DFT results

| Crystal | Symmetry | Theory | Mean linear thermal expansion at 300 K by a learned potential [10⁻⁶/K] | Mean linear thermal expansion from 300 to 1000 K by a learned potential [10⁻⁶/K] | Mean Grüneisen parameter at 300 K by a learned potential | Thermal pressure coefficient at 300 K by a learned potential [MPa/K] | Thermal expansion along a at 300 K by a learned potential [10⁻⁶/K] | Thermal expansion along b at 300 K by a learned potential [10⁻⁶/K] |
|---|---|---|---|---|---|---|---|---|
| LiTi<sub>3</sub>N<sub>4</sub> (lithium titanium nitride) | Cmmm | a learned potential, quasi-harmonic to first order, on a structure that the potential relaxed and DFT didn't | 9.0 | 10.9 | 1.99 | 6.35 | 10.0 | 8.3 |
| MgZr2O5 | Cmcm | a learned potential, quasi-harmonic to first order, on a structure that the potential relaxed and DFT didn't | 5.7 | 7.1 | 1.12 | 2.61 | 4.0 | 4.7 |